DFT results

Task: estimate the r2SCAN+DMFT at 600 K with a fixed double counting, paramagnetic, from the conductivity under 0.5 eV result for Ta2MnFe3 [P6_3/mmc, #194].
Answer: plasma energy of the conductivity under 0.5 eV by DMFT 4.67 eV